DFT results

r²SCAN run on AgSbS2 (No. 13) finished: silver 4d occupation number per atom = 9.9, occupied Ag 4d band center relative to the valence band maximum = -3.20 eV, antimony 5s occupation number per atom = 1.8, occupied Sb 5s band center relative to the valence band maximum = -8.66 eV, antimony 5p occupation number per atom = 2.4, sulfur 3p occupation number per atom = 4.7
r²SCAN run on SnPdNiSc (No. 216) finished: tin 5s occupation number per atom = 1.4, DOS-weighted average of E − EF over occupied Sn 5s states = -8.44 eV, tin 5p occupation number per atom = 3.2, DOS-weighted average of E − EF over occupied Sn 5p states = -3.60 eV
r2SCAN+U run on Ti6LaO12 (No. 8) finished: lanthanum 5d occupation number per atom = 1.0, occupied La 5d band center relative to the valence band maximum = -5.48 eV, lanthanum 4f occupation number per atom = 0.2, occupied La 4f band center relative to the valence band maximum = -4.45 eV, titanium 3d occupation number per atom = 2.0, occupied Ti 3d band center relative to the valence band maximum = -4.87 eV
r2SCAN+rVV10 run on C13H15F3N2OS (No. 4) finished: carbon 2p occupation number per atom = 2.7, occupied C 2p band center relative to the valence band maximum = -4.78 eV, hydrogen 1s occupation number per atom = 0.6, occupied H 1s band center relative to the valence band maximum = -4.87 eV, oxygen 2p occupation number per atom = 4.8, occupied O 2p band center relative to the valence band maximum = -2.78 eV
r²SCAN run on Ba3BiSb2O9 (P-3m1) finished: antimony 5s occupation number per atom = 0.9, DOS-weighted average of E − EF over occupied Sb 5s states = -9.01 eV, antimony 5p occupation number per atom = 1.1, DOS-weighted average of E − EF over occupied Sb 5p states = -6.93 eV, oxygen 2p occupation number per atom = 5.1, DOS-weighted average of E − EF over occupied O 2p states = -4.72 eV
r²SCAN run on Ga4Au3Sr2Sb (No. 115) finished: antimony 5s occupation number per atom = 1.6, DOS-weighted average of E − EF over occupied Sb 5s states = -9.63 eV, antimony 5p occupation number per atom = 3.4, DOS-weighted average of E − EF over occupied Sb 5p states = -3.97 eV
r2SCAN+rVV10 run on CuCsIF (No. 156) finished: cesium 5p occupation number per atom = 6.0, occupied Cs 5p band center relative to the valence band maximum = -8.24 eV, copper 3d occupation number per atom = 9.9, occupied Cu 3d band center relative to the valence band maximum = -1.04 eV, iodine 5p occupation number per atom = 5.5, occupied I 5p band center relative to the valence band maximum = -3.56 eV
r²SCAN run on Mg2Se3O8 (No. 2) finished: selenium 4p occupation number per atom = 2.1, occupied Se 4p band center relative to the valence band maximum = -4.89 eV, oxygen 2p occupation number per atom = 5.0, occupied O 2p band center relative to the valence band maximum = -2.79 eV
r²SCAN run on Ga2Co3Tb (No. 191) finished: gallium 4p occupation number per atom = 2.5, DOS-weighted average of E − EF over occupied Ga 4p states = -3.65 eV
r²SCAN run on InTiZr2 (No. 12) finished: indium 5p occupation number per atom = 2.5, DOS-weighted average of E − EF over occupied In 5p states = -2.21 eV
r²SCAN run on ScZrRhAu (P4mm) finished: gold 5d occupation number per atom = 9.6, DOS-weighted average of E − EF over occupied Au 5d states = -5.24 eV
r²SCAN run on GaTa4GeC2 (No. 187) finished: tantalum 5d occupation number per atom = 3.9, DOS-weighted average of E − EF over occupied Ta 5d states = -3.67 eV, gallium 4s occupation number per atom = 1.1, DOS-weighted average of E − EF over occupied Ga 4s states = -6.82 eV, gallium 4p occupation number per atom = 2.2, DOS-weighted average of E − EF over occupied Ga 4p states = -3.31 eV
r²SCAN run on La2Pd12As7 (P-3) finished: lanthanum 5d occupation number per atom = 2.2, DOS-weighted average of E − EF over occupied La 5d states = -2.88 eV, lanthanum 4f occupation number per atom = 0.2, DOS-weighted average of E − EF over occupied La 4f states = -2.17 eV, palladium 4d occupation number per atom = 9.2, DOS-weighted average of E − EF over occupied Pd 4d states = -3.32 eV
r²SCAN run on Al5RuZr (No. 123) finished: zirconium 4d occupation number per atom = 3.4, DOS-weighted average of E − EF over occupied Zr 4d states = -2.53 eV, ruthenium 4d occupation number per atom = 7.8, DOS-weighted average of E − EF over occupied Ru 4d states = -2.80 eV, aluminum 3p occupation number per atom = 2.0, DOS-weighted average of E − EF over occupied Al 3p states = -3.68 eV
r2SCAN+rVV10 run on GaCuSrBa (No. 160) finished: barium 5p occupation number per atom = 6.0, DOS-weighted average of E − EF over occupied Ba 5p states = -14.15 eV, copper 3d occupation number per atom = 9.8, DOS-weighted average of E − EF over occupied Cu 3d states = -3.02 eV, gallium 4s occupation number per atom = 1.6, DOS-weighted average of E − EF over occupied Ga 4s states = -5.98 eV
r2SCAN+rVV10 run on C2H3CuO2 (P21/m) finished: oxygen 2p occupation number per atom = 4.7, occupied O 2p band center relative to the valence band maximum = -6.25 eV